RaF2 in Fm-3m by r2SCAN => unit cell volume (Z = 4) 261.0 Å³, volume per atom 21.75 Å³
NaLuF4 in I4/mcm by r2SCAN => unit cell volume (Z = 4) 304.3 Å³, volume per atom 12.68 Å³
ordered Mg0.4Hg0.2Zn0.4Se in I-4m2 by HSE06 => unit cell volume 512.6 Å³, number of atoms in the cell 20
NaAgGa2O4 in P-3m1 by r2SCAN => unit cell volume 88.64 Å³, number of atoms in the cell 8, volume per atom 11.08 Å³
TeS2 in P-3 by rev-vdW-DF2 => unit cell volume 223.4 Å³, number of formula units Z 3
Na2Ti2O5 in C2/m by PBEsol => unit cell volume 243.0 Å³, number of formula units Z 2
LaPb7 in P4/mmm by r2SCAN => unit cell volume (8 atoms) 246.5 Å³
TlLaSe2 in R-3m by r2SCAN+rVV10 => unit cell volume (hexagonal axes) 381.1 Å³, number of formula units Z 3
MgCoO2 in P3m1 by PET-OMat-S (machine-learned potential) (remark: not the ground state) => unit cell volume 49.01 Å³, number of formula units Z 1
HfSn2S6 in C2/m by r2SCAN+D3(BJ) => unit cell volume (18 atoms) 411.9 Å³
Y6Ru2Ag in Immm by r2SCAN => unit cell volume (Z = 4) 923.0 Å³, volume per atom 25.64 Å³
VIr3 in Pm-3m by SOGGA => unit cell volume 54.23 Å³, number of atoms in the cell 4
Rb8(O2)Br6 in I4/mmm by r2SCAN+rVV10 => unit cell volume (Z = 2) 1253 Å³
Cu6GaPb in Pmm2 by PET-OMat-S (machine-learned potential) => unit cell volume 113.6 Å³, number of formula units Z 1
ordered HgBr1.5I0.5 in Cm by rVV10 => unit cell volume (12 atoms) 405.2 Å³
ThP2 in Pnma by r2SCAN => unit cell volume (Z = 4) 264.1 Å³